Na2CuFeO4 (No. 10) | r2SCAN+U | E above hull 30 meV per atom | density 4.61 g cm⁻³
KMgAsTe3 (P21/m) | r2SCAN+rVV10 | E above hull 43 meV per atom | atomisation energy per atom 2.88 eV/atom | density 4.35 g cm⁻³ | formation energy with SOC -0.660 eV/atom